orthorhombic Fe<sub>13</sub>Ga<sub>3</sub> (Amm2, #38) was studied in r2SCAN, where its magnetization M equals 2.1 μB/atom. Within HSE06, ScPd2Cu (I4/mmm) is found to have a cell volume per atom of 15 Å³ per atom. Within r2SCAN, rhombohedral PbSb<sub>2</sub>SnO<sub>6</sub> (R3, #146) is found to have a formation energy of -1.4 eV/atom. Within r²SCAN+rVV10, orthorhombic BaYCuTe<sub>3</sub> (Cmcm, #63) is found to have a root-mean-square displacement of barium atoms along a at 298 K of 0.096 Å, an rms displacement u<sub>rms</sub> of Ba along [010] at T = 298 K of 0.120 Å, a root mean square atomic displacement (Ba, ∥ c, 298 K) of 0.142 Å, a root-mean-square displacement of yttrium atoms along a at 298 K of 0.099 Å, an rms displacement u<sub>rms</sub> of Y along [010] at T = 298 K of 0.109 Å and a root mean square atomic displacement (Y, ∥ c, 298 K) of 0.102 Å.